Computed values

Within r2SCAN, the (01-12) surface of KIrF6 (space group R-3) (ending in F over F, from the bulk band edges) is found to have a surface ionization potential (IP) of 7.28 eV.
a (010)-oriented monoclinic CuAlSSe surface (space group #9) (15.3 Å film) was studied in MS2, where its surface ionization potential (IP) equals 5.38 eV.
a (110)-oriented monoclinic SrCa4S5 surface (space group #12) (11.4 Å film) was studied in r²SCAN+D3(BJ), where its surface ionization potential (IP) equals 4.73 eV.
Within r2SCAN, a (110)-oriented tetragonal Na4IrO5 surface (space group #79) is found to have a surface ionization potential (IP) of 3.68 eV.